Calculations on trigonal Li2PdI6 in No. 162 with r2SCAN+rVV10 yield a modulus of the iodine nuclear quadrupole coupling e²Qq/h of 1274 MHz and a highest ν_NQR(I) of 381 MHz.
With r2SCAN meta-GGA, we obtain for W6MoCr in Cmmm a ρ × λ (worst axis) of 11.3 ×10⁻¹⁶ Ω m² and a spin polarization P of the electric current of -35 %.